HfTaPdSb3 (I212121)
functional: r2SCAN
remark: doubtful
energy of mixing from Ta2PdSb3 and Hf2PdSb3 in the P-4m2 structure: 9.722 meV/atom